Calculated properties

Task: estimate the DFT (r2SCAN) result for Al1 Ca2 F8 (space group No. 12).
Answer: electron effective mass at 22° from [101] 3.9 m_0

Task: estimate the DFT (r2SCAN) result for Cl1 Cr1 La1 O4 (space group No. 12).
Answer: effective mass of electrons at an angle of 7° to the normal of the ab plane 2.7 m_0, me* at 7° from a 3.5 m_0 and effective mass of electrons along the crystallographic b axis 5.8 m_0

Task: estimate the DFT (r2SCAN) result for Eu1 H3 O3 (space group No. 176).
Answer: in-plane electron effective mass m*ab 29 m_0 and electron effective mass along the c axis 31 m_0

Q: What does DFT (r2SCAN) give for Bi1 Ca2 O6 Tm1 (space group No. 146)?
A: The in-plane electron effective mass m*ab is 0.69 m_0 and the electron effective mass along the c axis is 0.62 m_0.

Q: What does DFT (r2SCAN) give for Ag3 Cr3 S8 Ti1 (space group No. 8)?
A: The effective mass of electrons along the crystallographic b axis is 0.55 m_0, the me* at 3° from a is 11 m_0 and the effective mass of electrons at an angle of 3° to the normal of the ab plane is 36 m_0.

Task: estimate the r2SCAN+U result for Ca2ScWO6 (space group C2/m).
Answer: effective mass of electrons normal to the (100) plane 0.72 m_0, effective mass of electrons along the crystallographic b axis 1.3 m_0 and electron effective mass along the c axis 1.3 m_0

Q: What does r2SCAN+rVV10 give for Cl2 I4 Re1 Tl2 (space group No. 12)?
A: The effective mass of electrons along the crystallographic b axis is 0.54 m_0, the electron effective mass at 20° from [101] is 1.3 m_0 and the electron effective mass at 17° from [10−1] is 46 m_0.

Task: estimate the r2SCAN+U result for Cs1 F6 K2 W1 (space group No. 14).
Answer: me* at 2° from a 0.53 m_0, effective mass of electrons at an angle of 2° to the normal of the ab plane 0.56 m_0 and effective mass of electrons along the crystallographic b axis 0.60 m_0

Task: estimate the r2SCAN+rVV10 result for C15H18ClNO4S (space group No. 4).
Answer: me* at 2° from a 5.7 m_0 and effective mass of electrons along the crystallographic b axis 8.0 m_0

Task: estimate the r2SCAN+rVV10 result for Ca1 Te4 Y2 (space group No. 10).
Answer: effective mass of electrons along the crystallographic b axis 0.25 m_0, electron effective mass along [101] 0.29 m_0 and electron effective mass along [10−1] 2.6 m_0

Q: What does DFT (r2SCAN) give for In1 Se3 V1 (space group No. 11)?
A: The me* at 11° from a is 0.31 m_0, the effective mass of electrons along the crystallographic b axis is 0.55 m_0 and the effective mass of electrons at an angle of 11° to the normal of the ab plane is 1.6 m_0.

Q: What does DFT (r2SCAN) give for Ra(BF4)2 (space group C2/m)?
A: The electron effective mass at 7° from the c axis is 0.47 m_0, the effective mass of electrons along the crystallographic b axis is 0.64 m_0 and the electron eff. mass (7° off the (100) normal) is 0.69 m_0.

Q: What does DFT (r2SCAN) give for La3 O7 Tc1 (space group No. 63)?
A: The effective mass of electrons along the crystallographic b axis is 1.8 m_0 and the conduction-band effective mass along a is 22 m_0.

Q: What does DFT (r2SCAN) give for Ac1 F1 O1 (space group No. 166)?
A: The in-plane electron effective mass m*ab is 0.38 m_0 and the electron effective mass along the c axis is 0.44 m_0.

Q: What does r2SCAN+rVV10 give for Pb2 Rb2 S3 (space group No. 15)?
A: The electron effective mass at 10° from the c axis is 0.31 m_0, the electron eff. mass (10° off the (100) normal) is 0.85 m_0 and the effective mass of electrons along the crystallographic b axis is 1.5 m_0.

Task: estimate the r2SCAN+rVV10 result for Br6 Hg1 Pb1 Pu1 (space group No. 149).
Answer: in-plane electron effective mass m*ab 1.8 m_0 and electron effective mass along the c axis 2.5 m_0